Calculated properties

## LiLa2MnO6 (P21/c)
r2SCAN+U results
formation energy: -2.84 eV/atom

## C14 MoBe2 (P63/mmc, no. 194)
r2SCAN results
density: 6.09 g/cm³
energy above competing phases: -108 meV/atom
cohesive energy: 4.74 eV/atom
states at Fermi level: 0.32 per eV per atom
expt.: density 6.058 g/cm³ (X-ray density)